First-principles data

YSc2Mg5 [I4/mmm] | r²SCAN | principal EFG component V_zz at the Y site: -3.57 ×10²¹ V/m² | Y quadrupolar asymmetry parameter η_Q: 0.00 | principal EFG component V_zz at the Sc site: 1.12 ×10²¹ V/m² | Sc quadrupolar asymmetry parameter η_Q: 0.00 | magnitude of the Sc quadrupole coupling constant: 5.98 MHz | highest zero-field quadrupole resonance frequency of the Sc nuclei: 1.28 MHz
PbCdMnCl6 [P-31c] | r2SCAN+U+rVV10 | principal EFG component V_zz at the Pb site: -0.185 ×10²¹ V/m² | Pb quadrupolar asymmetry parameter η_Q: 0.00 | principal EFG component V_zz at the Cd site: 0.89 ×10²¹ V/m² | Cd quadrupolar asymmetry parameter η_Q: 0.00 | principal EFG component V_zz at the Mn site: 0.039 ×10²¹ V/m² | Mn quadrupolar asymmetry parameter η_Q: 0.00
monoclinic Pd4AgSe [P21/m, monoclinic] | r²SCAN | principal EFG component V_zz at the Ag site: 3.59 ×10²¹ V/m² | Ag quadrupolar asymmetry parameter η_Q: 0.23 | principal EFG component V_zz at the Se site: 6.84 ×10²¹ V/m² | Se quadrupolar asymmetry parameter η_Q: 0.49
LiNbO3-type FeScO3 | r2SCAN+U | principal EFG component V_zz at the O site: 4.39 ×10²¹ V/m² | O quadrupolar asymmetry parameter η_Q: 0.27 | magnitude of the O quadrupole coupling constant: 2.72 MHz | highest zero-field quadrupole resonance frequency of the O nuclei: 0.804 MHz
Li6TiI8 [R-3m] | r2SCAN+U+rVV10 | principal EFG component V_zz at the Ti site: 4.24 ×10²¹ V/m² | Ti quadrupolar asymmetry parameter η_Q: 0.01 | magnitude of the Ti quadrupole coupling constant: 25.3 MHz | highest zero-field quadrupole resonance frequency of the Ti nuclei: 5.42 MHz
orthorhombic LaNi2SnN [Cmcm, orthorhombic] | r²SCAN | principal EFG component V_zz at the La site: 14.8 ×10²¹ V/m² | La quadrupolar asymmetry parameter η_Q: 0.34 | magnitude of the La quadrupole coupling constant: 73.6 MHz | highest zero-field quadrupole resonance frequency of the La nuclei: 15.6 MHz | principal EFG component V_zz at the Ni site: 1.47 ×10²¹ V/m² | Ni quadrupolar asymmetry parameter η_Q: 0.79
tetragonal ZnGa3As4 [I-42m, tetragonal] | r²SCAN | principal EFG component V_zz at the Zn site: -0.15 ×10²¹ V/m² | Zn quadrupolar asymmetry parameter η_Q: 0.00 | magnitude of the Zn quadrupole coupling constant: 0.431 MHz | highest zero-field quadrupole resonance frequency of the Zn nuclei: 0.129 MHz | principal EFG component V_zz at the As site: -5.33 ×10²¹ V/m² | As quadrupolar asymmetry parameter η_Q: 0.07
rhombohedral Sc4Pd3Ga [R-3m, rhombohedral] | r²SCAN | principal EFG component V_zz at the Ga site: -1.43 ×10²¹ V/m² | Ga quadrupolar asymmetry parameter η_Q: 0.00 | magnitude of the Ga quadrupole coupling constant: 5.91 MHz | highest zero-field quadrupole resonance frequency of the Ga nuclei: 2.95 MHz
trigonal Cs3TlMn2Cl9 [P-3m1, trigonal] | r2SCAN+U+rVV10 | principal EFG component V_zz at the Tl site: -2.09 ×10²¹ V/m² | Tl quadrupolar asymmetry parameter η_Q: 0.00 | principal EFG component V_zz at the Mn site: 0.14 ×10²¹ V/m² | Mn quadrupolar asymmetry parameter η_Q: 0.00 | magnitude of the Mn quadrupole coupling constant: 1.13 MHz | highest zero-field quadrupole resonance frequency of the Mn nuclei: 0.340 MHz
CaNiSn [Pnma] | r²SCAN | principal EFG component V_zz at the Ca site: 1.10 ×10²¹ V/m² | Ca quadrupolar asymmetry parameter η_Q: 0.52 | magnitude of the Ca quadrupole coupling constant: 1.08 MHz | highest zero-field quadrupole resonance frequency of the Ca nuclei: 0.225 MHz | principal EFG component V_zz at the Ni site: 2.52 ×10²¹ V/m² | Ni quadrupolar asymmetry parameter η_Q: 0.61
cubic Sr4Al6O12(SO4) (strontium sulfoaluminate) [I-43m, cubic] | r²SCAN | principal EFG component V_zz at the Sr site: 7.55 ×10²¹ V/m² | Sr quadrupolar asymmetry parameter η_Q: 0.00 | magnitude of the Sr quadrupole coupling constant: 55.7 MHz | highest zero-field quadrupole resonance frequency of the Sr nuclei: 9.28 MHz | principal EFG component V_zz at the Al site: 1.57 ×10²¹ V/m² | Al quadrupolar asymmetry parameter η_Q: 0.00
orthorhombic AuIn2Te [Pmn21, orthorhombic] | r2SCAN+rVV10 | principal EFG component V_zz at the Te site: -8.80 ×10²¹ V/m² | Te quadrupolar asymmetry parameter η_Q: 0.84
Sc3Ni4P4 [Immm] | r²SCAN | principal EFG component V_zz at the Ni site: 1.16 ×10²¹ V/m² | Ni quadrupolar asymmetry parameter η_Q: 0.51 | magnitude of the Ni quadrupole coupling constant: 4.54 MHz | highest zero-field quadrupole resonance frequency of the Ni nuclei: 2.36 MHz
tetragonal TaMo5 [P4/mmm, tetragonal] | r²SCAN | principal EFG component V_zz at the Ta site: 3.61 ×10²¹ V/m² | Ta quadrupolar asymmetry parameter η_Q: 0.00 | magnitude of the Ta quadrupole coupling constant: 277 MHz | highest zero-field quadrupole resonance frequency of the Ta nuclei: 59.3 MHz
orthorhombic RuI2Br [Ama2, orthorhombic] | r2SCAN+rVV10 | principal EFG component V_zz at the Ru site: 3.24 ×10²¹ V/m² | Ru quadrupolar asymmetry parameter η_Q: 0.58 | magnitude of the Ru quadrupole coupling constant: 36.0 MHz | highest zero-field quadrupole resonance frequency of the Ru nuclei: 10.2 MHz | principal EFG component V_zz at the Br site: -33.9 ×10²¹ V/m² | Br quadrupolar asymmetry parameter η_Q: 0.18
rhombohedral Ta2Nb5 [R-3m, rhombohedral] | r²SCAN | principal EFG component V_zz at the Ta site: 2.59 ×10²¹ V/m² | Ta quadrupolar asymmetry parameter η_Q: 0.00 | magnitude of the Ta quadrupole coupling constant: 199 MHz | highest zero-field quadrupole resonance frequency of the Ta nuclei: 42.6 MHz